Laboratory data

formula	unit cell volume (measured) [Å³]
CsBrO3 (R3m, hexagonal axes, 15 atoms per cell)	301.9
CdGa2O4 (spinel, Fd-3m, 56 atoms per cell)	629.4